{"compound": "rock-salt ScS", "space_group": "Fm-3m", "system": "+2.4% uniaxial strain along [001]", "method": "r²SCAN", "resistivity times mean free path, ρλ (in the basal plane) [10⁻¹⁶ Ω m²]": 8.533, "resistivity times mean free path, ρλ (along c) [10⁻¹⁶ Ω m²]": 9.138, "energy relative to the unstrained cell [meV/atom]": 6.865, "uniaxial stress, positive in tension [GPa]": 5.021}
{"compound": "HfAl2", "space_group": "I4/mmm", "system": "on the lattice of TiAl2", "method": "PBEsol", "resistivity times mean free path, ρλ (in the basal plane) [10⁻¹⁶ Ω m²]": 11.71, "resistivity times mean free path, ρλ (along c) [10⁻¹⁶ Ω m²]": 11.71}
{"compound": "Os", "space_group": "P63/mmc", "system": "+1.6% biaxial strain in the (0001) plane, other dimensions held", "method": "PBEsol", "resistivity times mean free path, ρλ (in the basal plane) [10⁻¹⁶ Ω m²]": 6.627, "resistivity times mean free path, ρλ (along c) [10⁻¹⁶ Ω m²]": 4.397, "energy relative to the unstrained cell [meV/atom]": 22.22, "mean in-plane stress, positive in tension [GPa]": 14.98}
{"compound": "hexagonal WNb2CN2", "space_group": "P-6m2", "method": "r²SCAN", "resistivity times mean free path, ρλ (in the basal plane) [10⁻¹⁶ Ω m²]": 23.20, "resistivity times mean free path, ρλ (along c) [10⁻¹⁶ Ω m²]": 267.4, "Poisson's ratio (Hill average)": 0.247, "longitudinal speed of sound in a polycrystal [km/s]": 7.506, "transverse speed of sound in a polycrystal [km/s]": 4.350, "elastic Debye temperature [K]": 649.7}
{"compound": "rock-salt ZrC", "space_group": "Fm-3m", "system": "+2.25% biaxial strain in the (001) plane", "method": "PBEsol", "resistivity times mean free path, ρλ (in the basal plane) [10⁻¹⁶ Ω m²]": 29.04, "resistivity times mean free path, ρλ (along c) [10⁻¹⁶ Ω m²]": 32.75, "energy relative to the unstrained cell [meV/atom]": 20.67, "mean in-plane stress, positive in tension [GPa]": 11.02}
{"compound": "fluorite-type NbH2", "system": "uniaxial strain ε = -2.4% along [001]", "method": "r²SCAN", "resistivity times mean free path, ρλ (in the basal plane) [10⁻¹⁶ Ω m²]": 7.645, "resistivity times mean free path, ρλ (along c) [10⁻¹⁶ Ω m²]": 9.325, "energy relative to the unstrained cell [meV/atom]": 2.794, "uniaxial stress, positive in tension [GPa]": -4.714}
{"compound": "trigonal Zr2VN3", "space_group": "P-3m1", "method": "PBEsol", "remark": "doubtful", "resistivity times mean free path, ρλ (in the basal plane) [10⁻¹⁶ Ω m²]": 7.855, "resistivity times mean free path, ρλ (along c) [10⁻¹⁶ Ω m²]": 9.322, "Poisson's ratio (Hill average)": 0.264, "longitudinal speed of sound in a polycrystal [km/s]": 8.286, "transverse speed of sound in a polycrystal [km/s]": 4.695, "elastic Debye temperature [K]": 706.1}
{"compound": "hcp Y", "space_group": "P63/mmc", "system": "+1.5% biaxial strain in the (0001) plane, other dimensions held", "method": "PBEsol", "resistivity times mean free path, ρλ (in the basal plane) [10⁻¹⁶ Ω m²]": 15.07, "resistivity times mean free path, ρλ (along c) [10⁻¹⁶ Ω m²]": 6.309, "energy relative to the unstrained cell [meV/atom]": 4.231, "mean in-plane stress, positive in tension [GPa]": 1.448}